DFT results

At the r2SCAN+rVV10 level, YGe(010) (Cmcm)/VIr3(110) (Pm-3m) shows an ideal work of separation (W_sep) of 4.24 J/m^2, a shortest nearest-neighbor distance across the interface of 2.49 angstrom and a CPD of -2.12 eV.

At the r2SCAN+rVV10 level, PbS(110) (Fm-3m)/NdPdBi(110) (F-43m), fit 2 shows an ideal work of separation (W_sep) of 1.21 J/m^2, a shortest nearest-neighbor distance across the interface of 2.62 angstrom and an interface dipole Δ of 0.157 eV.

According to r2SCAN+rVV10, In(101) on Al-ended Ta2AlC(0001) (211 MAX structure) has a separation work of 1.77 J/m^2, an effective work of adhesion min(W_sep, 2γ_metal) of 1.03 J/m^2, a wetting angle of 0 ° and an interface spacing of 2.54 angstrom.

At the r2SCAN+rVV10 level, TiAl(001) (P4/mmm)/CrN(100) (Fm-3m) (remark: this method failed a lab check: work of separation) shows an ideal work of separation (W_sep) of 3.76 J/m^2.

According to r2SCAN+rVV10, Ga2O3(100) (C2/m)/GeTe(100) (Fm-3m) has an ideal work of separation (W_sep) of 0.46 J/m^2, a shortest nearest-neighbor distance across the interface of 3.16 angstrom and an interface dipole Δ of 0.65 eV.

At the r2SCAN+rVV10 level, R-3m Ba3V2O8(01-12) on Pmc21 AlInN2(100) [wurtzite (11-20)] shows an ideal work of separation (W_sep) of 1.13 J/m^2, a shortest nearest-neighbor distance across the interface of 1.89 angstrom and an interface dipole Δ of -2.20 eV.

According to r2SCAN+rVV10, MoO3(100) (Pnma)/V2O5(001) (P2_1/m) has an ideal work of separation (W_sep) of 0.178 J/m^2, a shortest nearest-neighbor distance across the interface of 2.59 angstrom and an interface dipole Δ of 0.0642 eV.

At the r2SCAN+rVV10 level, InP(111)B (F-43m)/WS2(0001) (P6_3/mmc) shows an ideal work of separation (W_sep) of 0.313 J/m^2, a shortest nearest-neighbor distance across the interface of 2.88 angstrom and an interface dipole Δ of 0.294 eV.

According to r2SCAN+rVV10, Si(110) (Fd-3m)/BP(110) (F-43m) has an ideal work of separation (W_sep) of 2.73 J/m^2, a shortest nearest-neighbor distance across the interface of 1.99 angstrom and an interface dipole Δ of -0.475 eV.

At the r2SCAN+rVV10 level, a film of Sn(100) on LiCl(110) (remark: this method failed a lab check: a work of adhesion's change between two substrates) shows a separation work of 0.31 J/m^2, an effective work of adhesion min(W_sep, 2γ_metal) of 0.31 J/m^2 and a wetting angle of 118 °.

According to r2SCAN+rVV10, P63/mmc AuSn(10-11) on Im-3m Mo(100) has an ideal work of separation (W_sep) of 3.82 J/m^2, a shortest nearest-neighbor distance across the interface of 2.79 angstrom and a CPD of 0.509 eV.

At the r2SCAN+rVV10 level, Pr2O3(110) (Ia-3)/Si(110) (Fd-3m) shows an ideal work of separation (W_sep) of 2.09 J/m^2, a shortest nearest-neighbor distance across the interface of 1.70 angstrom and an interface dipole Δ of -3.37 eV.

According to r2SCAN+rVV10, Pt(110) (Fm-3m)/Pb2O3(100) (P2_1/c) (remark: this method failed a lab check: work of separation) has an ideal work of separation (W_sep) of 1.64 J/m^2.

According to r2SCAN+rVV10, CaF2(111) (Fm-3m)/HgF2(111) (Fm-3m) has an ideal work of separation (W_sep) of 1.17 J/m^2, a shortest nearest-neighbor distance across the interface of 2.32 angstrom and an interface dipole Δ of -0.204 eV.

According to r2SCAN+rVV10, Mo3Si(110) (Pm-3n)/AlInP2(100) (P-4m2) [zincblende (110)] (remark: this method failed a lab check: work of separation) has an ideal work of separation (W_sep) of 3.34 J/m^2.

At the r2SCAN+rVV10 level, Pnma SrH2(100) on I41/a CaMoO4(001) shows an ideal work of separation (W_sep) of 1.06 J/m^2, a shortest nearest-neighbor distance across the interface of 2.38 angstrom and an interface dipole Δ of -0.49 eV.

According to r2SCAN+rVV10, ZrW2(111) (Fd-3m)/Fe4N(111) (Pm-3m) has an ideal work of separation (W_sep) of 5.11 J/m^2, a shortest nearest-neighbor distance across the interface of 2.06 angstrom and a CPD of -0.56 eV.

At the r2SCAN+rVV10 level, TiAlN2(001) (P4/mmm) [rock salt (100)]/Ir(100) (Fm-3m) shows an ideal work of separation (W_sep) of 4.24 J/m^2, a shortest nearest-neighbor distance across the interface of 2.08 angstrom and a CPD of -3.95 eV.

According to r2SCAN+rVV10, a film of Pb(001) on C49-structured TiSi2(010) has a separation work of 1.09 J/m^2, an effective work of adhesion min(W_sep, 2γ_metal) of 0.93 J/m^2, a wetting angle of 0 ° and an interface spacing of 2.37 angstrom.

At the r2SCAN+rVV10 level, bilayer GaGeS (remark: this method failed a lab check: work of separation) shows a work of adhesion (W_ad) of 0.256 J/m^2.

At the r2SCAN+rVV10 level, a film of Ga(010) on Ga-terminated Ti2GaC(0001) shows a separation work of 2.17 J/m^2, an effective work of adhesion min(W_sep, 2γ_metal) of 2.17 J/m^2, a wetting angle of 50 ° and an interface spacing of 2.30 angstrom.

According to r2SCAN+rVV10, ZrTe2(0001) (P-3m1)/Ir(111) (Fm-3m) has an ideal work of separation (W_sep) of 1.31 J/m^2, a shortest nearest-neighbor distance across the interface of 2.60 angstrom and a CPD of -0.56 eV.

At the r2SCAN+rVV10 level, SrMoO4(001) (I4_1/a)/GaN(11-20) (P6_3mc) shows an ideal work of separation (W_sep) of 1.48 J/m^2, a shortest nearest-neighbor distance across the interface of 1.93 angstrom and an interface dipole Δ of -0.604 eV.

At the r2SCAN+rVV10 level, NaF(100) (Fm-3m)/ZnSe(110) (F-43m) shows an ideal work of separation (W_sep) of 0.231 J/m^2, a shortest nearest-neighbor distance across the interface of 2.06 angstrom and an interface dipole Δ of -1.99 eV.

According to r2SCAN+rVV10, NaCl(100) (Fm-3m)/CaTiO3(010) (Pnma) has an ideal work of separation (W_sep) of 1.06 J/m^2, a shortest nearest-neighbor distance across the interface of 2.38 angstrom and an interface dipole Δ of -0.232 eV.

At the r2SCAN+rVV10 level, GeS(100) (Pnma)/SnO2(101) (P4_2/mnm), fit 2 shows an ideal work of separation (W_sep) of 0.804 J/m^2, a shortest nearest-neighbor distance across the interface of 1.90 angstrom and an interface dipole Δ of -0.974 eV.

According to r2SCAN+rVV10, Pm-3m LuMg(100) on I4/mmm VNi3(001) has an ideal work of separation (W_sep) of 3.94 J/m^2, a shortest nearest-neighbor distance across the interface of 2.40 angstrom and a CPD of -1.36 eV.

At the r2SCAN+rVV10 level, Sr3V2O8(0001) (R-3m)/InSe(0001) (P6_3/mmc) shows an ideal work of separation (W_sep) of 0.275 J/m^2, a shortest nearest-neighbor distance across the interface of 3.21 angstrom and an interface dipole Δ of -0.358 eV.

According to r2SCAN+rVV10, ZnGa2O4(110) (Fd-3m)/BaBiO3(10-1) (C2/m) has an ideal work of separation (W_sep) of 1.79 J/m^2, a shortest nearest-neighbor distance across the interface of 1.88 angstrom and an interface dipole Δ of 1.21 eV.

According to r2SCAN+rVV10, Fm-3m KCl(100) on P4/nmm SnO(001) has an ideal work of separation (W_sep) of 0.17 J/m^2, a shortest nearest-neighbor distance across the interface of 3.76 angstrom and an interface dipole Δ of -0.27 eV.

At the r2SCAN+rVV10 level, Cu2O(110) (Pn-3m)/RbPrSe2(10-14) (R-3m) shows an ideal work of separation (W_sep) of 1.22 J/m^2, a shortest nearest-neighbor distance across the interface of 2.20 angstrom and an interface dipole Δ of 0.54 eV.

According to r2SCAN+rVV10, Ta(110) (Im-3m)/AgAlSe2(101) (I-42d), fit 2 (remark: this method failed a lab check: work of separation) has an ideal work of separation (W_sep) of 2.24 J/m^2.